DFT results

When CrZrHfN3 [I4mm, #107] is calculated with PET-OMat-S (machine-learned potential), the volume of the unit cell (12 atoms) is 133.4 Å³.
When Al8In3LuP12 [P1, #1] is calculated with r2SCAN meta-GGA, the unit cell volume (Z = 1) is 536.2 Å³ and the volume per atom is 22.34 Å³.